{"formula": "(Hf0.62Ti0.38)O2 glass", "xc": "r2SCAN+rVV10", "remark": "a learned potential made the glass", "harmonic heat capacity (100 K) [J/(g K)]": 0.137, "harmonic heat capacity (150 K) [J/(g K)]": 0.210, "harmonic heat capacity (200 K) [J/(g K)]": 0.269, "harmonic heat capacity (250 K) [J/(g K)]": 0.313, "harmonic heat capacity (300 K) [J/(g K)]": 0.346, "harmonic heat capacity (400 K) [J/(g K)]": 0.388}
{"formula": "B:H glass (32 at.% H, mass density 1.469 g cm⁻³)", "xc": "r2SCAN+rVV10", "remark": "a learned potential made the glass", "harmonic heat capacity (500 K) [J/(g K)]": 2.10, "harmonic heat capacity (600 K) [J/(g K)]": 2.32}
{"formula": "Ge3Se7 glass", "xc": "r2SCAN+rVV10", "remark": "a learned potential made the glass", "harmonic heat capacity (100 K) [J/(g K)]": 0.214, "harmonic heat capacity (150 K) [J/(g K)]": 0.260, "harmonic heat capacity (200 K) [J/(g K)]": 0.284, "harmonic heat capacity (250 K) [J/(g K)]": 0.297, "harmonic heat capacity (300 K) [J/(g K)]": 0.304, "harmonic heat capacity (400 K) [J/(g K)]": 0.312}
{"formula": "glassy Co-Nb (14 at.% Nb, balance Co)", "xc": "r²SCAN", "remark": "a learned potential made the glass; some cells are partly ordered", "harmonic heat capacity (100 K) [J/(g K)]": 0.223, "harmonic heat capacity (150 K) [J/(g K)]": 0.296, "harmonic heat capacity (200 K) [J/(g K)]": 0.332, "harmonic heat capacity (250 K) [J/(g K)]": 0.351, "harmonic heat capacity (300 K) [J/(g K)]": 0.363, "harmonic heat capacity (400 K) [J/(g K)]": 0.375}